compound & symmetry & case & functional & result \\
\hline
PaLa2Rb3Se6 & C2/m & - & r2SCAN+rVV10 & density of states at the Fermi energy including spin-orbit interaction 0.48 per eV per atom \\
rhombohedral RbLuO2 (0001)/tetragonal AlInP2 (100) [zincblende (110)] & - & - & r2SCAN+rVV10 & ideal work of separation (W_sep) 0.32 J/m2; shortest interfacial contact distance 3.52 angstrom; interface dipole -2.97 eV \\
Ga2In5CdAs6Sb2 & Cm & middle pair & r²SCAN & lattice parameter a 14.98 angstrom; unit-cell parameter b 16.98 angstrom; lattice parameter c 8.682 angstrom; d_min(Cd–Cd) 5.885 angstrom \\
Be2MgTe3 & Cmc2_1 & temperature: 300, mass of: Be, mass: 112.4 & Boltzmann equation in r2SCAN+rVV10, with Be's mass set to 112.4 & wave-like tunneling fraction of the lattice thermal conductivity at room temperature from the Boltzmann transport equation in r2SCAN with the mass of one element altered 1.00 %; four-phonon contribution to the total scattering rate of heat-carrying phonons at room temperature with one element's mass modified (BTE, r2SCAN) 9.0 %; Λ50 at room temperature (phonon BTE, r2SCAN, mass of one element changed) 120.3 nm; r2SCAN phonon thermal conductivity in the a direction at room temperature from Boltzmann transport theory with one element's mass artificially altered 8.60 W/m-K; κL along b at room temperature (r2SCAN, phonon BTE, modified mass for one element) 9.98 W/m-K; c-axis lattice thermal conductivity at room temperature from the Boltzmann transport equation in r2SCAN with the atomic mass of one element altered 9.35 W/m-K \\